Simulation summary

With r2SCAN meta-GGA, we obtain for TaMo7Ge16 [I4/mmm] a magnetic moment per formula unit of 0.00 μB. Calculations on Mn ferrite [Fd-3m] with DFT (PBEsol) (remark: doubtful) yield a magnetic moment per formula unit of 7.0 μB. Calculations on MnRh2S4 [Fd-3m] with vdW-DF2 yield a magnetic moment per formula unit of 0.00 μB. With r2SCAN meta-GGA, we obtain for Li8PtS6 [R-3] a magnetic moment per formula unit of 0.00 μB. With r2SCAN meta-GGA, we obtain for Ta6Ru7 [P-1] a magnetic moment per formula unit of 0.00 μB. Calculations on ZrNiCuSi2 [P4/nmm] with r2SCAN meta-GGA yield a magnetic moment per formula unit of 0.00 μB. Calculations on Au2CrInO4 [C2/m] with HSE06 hybrid DFT (remark: not the ground state) yield a magnetic moment per formula unit of 0.00 μB. With r2SCAN meta-GGA, we obtain for VS [P63/mmc] a magnetic moment per formula unit of 0.00 μB. Calculations on W3Fe4Ga [Pmmm] with DFT (PBEsol) (remark: doubtful; another spin order may be lower) yield a magnetic moment per formula unit of 3.89 μB. Calculations on MgTi4C2S [P-6m2] with r2SCAN meta-GGA yield a magnetic moment per formula unit of 0.00 μB. With DFT (PBEsol), we obtain for NiAs-type manganese(II) telluride a magnetic moment per formula unit of 0.00 μB. Calculations on LiHgAs2O6 [R-3] with r²SCAN+rVV10 yield a magnetic moment per formula unit of 0.00 μB. Calculations on CeMg [P4/mmm] with r2SCAN meta-GGA yield a magnetic moment per formula unit of 0.00 μB. Calculations on ε-lutetium(III) sulfide with r2SCAN meta-GGA yield a magnetic moment per formula unit of 0.00 μB. With r²SCANh, we obtain for orthorhombic CaGe2O5 a magnetic moment per formula unit of 0.00 μB. Calculations on MnCo2Ga4 [P4/mmm] with r2SCAN meta-GGA yield a magnetic moment per formula unit of 1.43 μB. Calculations on Al2IrO5 [P21/c] with r2SCAN meta-GGA (remark: the magnetic order is undecided) yield a magnetic moment per formula unit of 0.22 μB. Calculations on RaMn2ThO6 [P4/mmm] with r²SCAN+U yield a magnetic moment per formula unit of 8.0 μB. With r²SCAN-L, we obtain for L10 FePt [P4/mmm] a magnetic moment per formula unit of 3.38 μB. Calculations on CrIr2Rh [I4/mmm] with DFT-LDA (remark: another spin order may be lower) yield a magnetic moment per formula unit of 0.76 μB. Calculations on HfZrTaTiO8 [P2] with optPBE-vdW (remark: another spin order may be lower) yield a magnetic moment per formula unit of 0.98 μB. Calculations on Fe2Pt3 [I4/mmm] with DFT (PBE) (remark: another spin order may be lower) yield a magnetic moment per formula unit of 6.84 μB. With DFT (PBEsol), we obtain for CaTiF5 [Immm] (remark: not the ground state; doubtful: it relaxed to a cell whose proportions differ from the given one's by over 8%) a magnetic moment per formula unit of 0.00 μB. Calculations on Ti5Pd4Pt [P4/mmm] with r2SCAN meta-GGA yield a magnetic moment per formula unit of 0.00 μB. With DFT (PBEsol), we obtain for NaSr4B3N6 [Im-3m] a magnetic moment per formula unit of 0.00 μB. With PBEsol+SOC, we obtain for Sc2Co9Ga [P4/mmm] (remark: another spin order may be lower) a magnetic moment per formula unit of 10.98 μB. Calculations on thallium(I) tungstate [P-1] with r2SCAN meta-GGA yield a magnetic moment per formula unit of 0.00 μB. Calculations on CaBi2O4 [C2/m] with HSE06 hybrid DFT yield a magnetic moment per formula unit of 0.00 μB. Calculations on SrThV2O8 [I-4m2] with r2SCAN meta-GGA yield a magnetic moment per formula unit of 0.00 μB. Calculations on AgPdAuSiSe4 [Iba2] with rev-vdW-DF2 yield a magnetic moment per formula unit of 0.00 μB. Calculations on YFe2Ge2 [I4/mmm] with HSE06 hybrid DFT (remark: doubtful: it relaxed to a cell whose proportions differ from the given one's by over 8%) yield a magnetic moment per formula unit of 5.69 μB. Calculations on MgZnTe2 [P-4m2] with r2SCAN meta-GGA yield a magnetic moment per formula unit of 0.00 μB.